Calculations on the (001) surface of Pt2GaSi (P21/m) (18.7 Å film) with DFT (LDA) yield a workfunction of 4.41 eV.
Calculations on Co2AlB2(111) surface (#65) (B-terminated, with Co beneath) with DFT (r2SCAN) yield a workfunction of 4.98 eV.
With HSE12, we obtain for a (001) film of MoNiB2 (about 13 Å thick (on the ordered crystal's own axes), with Ir for the outermost Ni) a workfunction of 4.72 eV.
With DFT (r2SCAN), we obtain for CeNiAl4(010) surface (#63) (terminated by 2 Al, with Al beneath) a workfunction of 4.20 eV.
Calculations on hexagonal HfB2(11-20) surface (film thickness 7.8 Å) with DFT (r2SCAN) yield a workfunction of 4.31 eV. In experiments on HfB2 (P6/mmm), the work function is 3.54 eV (extrapolated to 0 K from linear high-temperature dependence).
Calculations on the (110) surface of Hf2RhZn (P4/mmm) (7.0 Å film) with DFT (r2SCAN) yield a workfunction of 4.21 eV.
With r2SCAN+rVV10, we obtain for Hf2Zr4AgHg(012) surface (#47) a workfunction of 3.87 eV.
With DFT (PBEsol), we obtain for La5CS4(110) surface (#87) (film thickness 12.9 Å) a workfunction of 2.48 eV.